[DFT-HSE06] monoclinic Sn3Zn7 (C2/m, no. 12): unit cell volume (20 atoms) = 393.5 Å³, volume per atom = 19.67 Å³
[DFT-PBEsol] orthorhombic MoWO6 (Pmm2, no. 25): unit cell volume = 111.5 Å³, number of atoms in the cell = 8, volume per atom = 13.94 Å³
[DFT-HSE06] PbZr2C MAX phase: unit cell volume = 147.1 Å³, number of formula units Z = 2, volume per atom = 18.39 Å³
[DFT-r2SCAN] tetragonal YbSi3 (I4/mmm, no. 139): unit cell volume = 544.3 Å³, number of atoms in the cell = 32